[DFT-r2SCAN] Cs2NiP2 (space group Cmcm, No. 63): unit cell volume = 603.0 Å³, number of atoms in the cell = 20, volume per atom = 30.15 Å³
[DFT-r2SCAN] CoNi3Te8 (space group C2/m, No. 12): unit cell volume (Z = 2) = 565.7 Å³
[DFT-PBE] WMoAl10 (space group P312): unit cell volume = 185.6 Å³, number of atoms in the cell = 12
[r2SCAN+U] H2NiO4Sn (space group Fdd2, No. 43): unit cell volume (Z = 8) = 564.5 Å³, volume per atom = 8.820 Å³
[SevenNet-0+D3(BJ) (machine-learned potential)] Cd2F6Hg (space group C2/m, No. 12): unit cell volume = 497.5 Å³, number of formula units Z = 4
[DFT-HSE06] Ag2AlF6Na (space group Fm-3m, No. 225): unit cell volume = 512.1 Å³, number of formula units Z = 4, volume per atom = 12.80 Å³
[DFT-PBEsol] CoRhW2 (space group P4/mmm, No. 123): unit cell volume = 54.37 Å³, number of atoms in the cell = 4
[DFT-r2SCAN] AlMgO4Sc (space group P21/m, No. 11): unit cell volume (14 atoms) = 151.1 Å³
[DFT-r2SCAN] AlGaNi2 (space group Fm-3m, No. 225): unit cell volume = 188.8 Å³, number of formula units Z = 4
[DFT (LDA)] BaSb2O6 (space group P-31m): unit cell volume (9 atoms) = 137.0 Å³
[r2SCAN+rVV10] B2 GaRu: unit cell volume = 26.72 Å³, number of formula units Z = 1
[optB88-vdW] HfTa2TiN2 (space group Pm): unit cell volume (6 atoms) = 81.16 Å³
[r2SCAN+rVV10] Ba2S3 (space group I41md, No. 109): unit cell volume = 569.4 Å³, number of atoms in the cell = 20, volume per atom = 28.47 Å³
[DFT-r2SCAN] SrPt3P (space group P4mm): unit cell volume = 91.88 Å³, number of formula units Z = 1
[AM05] La3Sn (space group Pm-3m, No. 221): unit cell volume (Z = 1) = 121.9 Å³
[DFT-r2SCAN] enargite-type copper(I) tetrathiophosphate: unit cell volume = 273.9 Å³, number of atoms in the cell = 16
[LAK] AgCs2F6Sb (space group Fm-3m, No. 225): unit cell volume (40 atoms) = 800.2 Å³
[r2SCAN+rVV10] C16H24N6O8 (space group P-1, No. 2): unit cell volume (54 atoms) = 449.8 Å³
[DFT-r2SCAN] Cu2Cr4TeSe5Cl2 (space group P21): unit cell volume (28 atoms) = 584.6 Å³
[DFT-PBE] Sr2ZrHfO6 (space group P4mm): unit cell volume (10 atoms) = 144.8 Å³
[r2SCAN+U] Ir3Li11Mn2O20Rh4 (space group P-1, No. 2): unit cell volume = 374.0 Å³, number of atoms in the cell = 40
[DFT-HSE06] AsIn7Sb6 (space group I-4m2, No. 119): unit cell volume (Z = 2) = 953.7 Å³
[DFT-HSE06] Ni5V (space group P4/mmm, No. 123) (remark: doubtful): unit cell volume (Z = 1) = 67.37 Å³, volume per atom = 11.23 Å³
[DFT-PBEsol] CInMn3 (space group Pm-3m, No. 221): unit cell volume (5 atoms) = 57.50 Å³, volume per atom = 11.50 Å³
[PBE0] antifluorite diberyllium boride: unit cell volume (Z = 4) = 94.68 Å³
[MACE-MPA-0+D3(BJ) (machine-learned potential)] Cu2HgIn2Se5 (space group Cm, No. 8): unit cell volume (Z = 2) = 507.4 Å³
[Stillinger-Weber (force field)] Cd3Se2Te2Zn (space group Cm, No. 8): unit cell volume = 468.6 Å³, number of formula units Z = 2
[r2SCAN+U] ClFeI (space group I212121, No. 24): unit cell volume = 426.8 Å³, number of formula units Z = 4, volume per atom = 35.57 Å³
[DFT-r2SCAN] Ru7Si8 (space group R3, No. 146): unit cell volume (hexagonal axes, Z = 3) = 602.6 Å³
[SOGGA] AlSc2Zn (space group Fm-3m, No. 225): unit cell volume (Z = 4) = 294.6 Å³, volume per atom = 18.41 Å³
[DFT-r2SCAN] Cu2TaTi (space group Pmmm, No. 47): unit cell volume = 57.57 Å³, number of formula units Z = 1, volume per atom = 14.39 Å³
[Stillinger-Weber (force field)] Hg5S2Se3 (space group R3m, No. 160): unit cell volume (hexagonal axes) = 806.0 Å³, number of formula units Z = 3